Crystal, Symmetry, Case, Theory, Result
"low-temperature lead(II,IV) oxide", -, -, DFT-PBEsol, net magnetization 0.0 Bohr magnetons per atom
MgZn3SeTe3, P3m1, on the lattice of MgCd3SeTe3, PBEsol+D3(BJ), directional harmonic mean hole mass ⟨1/m_h*⟩⁻¹ 0.171 mₑ
TaAs2 (tantalum diarsenide), -, "(101) film, thickness ~10 Å, P replacing the outermost As atoms", DFT-PBEsol, density of electronic states g(E) within roughly 0.2 eV on either side of the Fermi level 0.461 states/eV per atom
MgPdPt14, P4/mmm, -, DFT-r2SCAN, maximum ρλ over the transport axes 6.66 ×10⁻¹⁶ Ω m²